- CaScAuZn intermetallic in No. 99: r²SCAN energy above hull 46 meV/atom, cohesive energy 3.34 eV/atom, states at Fermi level 0.57 per eV per atom, unenhanced Sommerfeld coefficient 5.36 mJ/(mol K²), density 6.78 g/cm³, formation energy with spin-orbit coupling -0.602 eV/atom
- hafnium ruthenium silicide Hf<sub>2</sub>RuSi<sub>2</sub> in No. 127: r²SCAN energy above hull 15 meV/atom, cohesive energy 6.60 eV/atom, states at Fermi level 0.31 per eV per atom, unenhanced Sommerfeld coefficient 3.70 mJ/(mol K²), density 10.56 g/cm³, formation energy with spin-orbit coupling -0.926 eV/atom
- AuAgSn intermetallic in No. 216: GGA-PBEsol lowest optical phonon at the zone centre (negative if imaginary) 112.0 cm⁻¹, mean linear thermal expansion coefficient at 300 K 11.22 10⁻⁶/K, mean Grüneisen parameter at 300 K 1.621, heat capacity at constant pressure at 300 K 75.21 J/(mol K), entropy at 298.15 K 147.30 J/(mol K)
- Yb2Ga in Pnma: r²SCAN energy above hull 0.0 meV/atom, cohesive energy 2.78 eV/atom, states at Fermi level 1.62 per eV per atom, unenhanced Sommerfeld coefficient 11.43 mJ/(mol K²), density 8.88 g/cm³, formation energy with spin-orbit coupling -0.505 eV/atom
- Heusler Co<sub>2</sub>FeGe: r²SCAN, harmonic, at constant volume harmonic heat capacity at 298 K by r2SCAN 91.2 J/(mol K)
- aluminum rhodium oxide AlRhO<sub>3</sub> in No. 194: r²SCAN, quasi-harmonic to first order, at constant pressure, with the electrons' part, if any heat capacity at constant pressure at 300 K by r2SCAN 83.0 J/(mol K)
- YPdSb2 in P4/nmm: r²SCAN energy above hull 73 meV/atom, cohesive energy 4.20 eV/atom, states at Fermi level 0.54 per eV per atom, unenhanced Sommerfeld coefficient 5.08 mJ/(mol K²), density 7.74 g/cm³, formation energy with spin-orbit coupling -0.870 eV/atom
- chromium tin selenide CrSnSe<sub>4</sub> in No. 12: r²SCAN+rVV10 energy above hull 64 meV/atom, cohesive energy 3.51 eV/atom, states at Fermi level 0.51 per eV per atom, unenhanced Sommerfeld coefficient 7.26 mJ/(mol K²), density 5.76 g/cm³, formation energy with spin-orbit coupling -0.506 eV/atom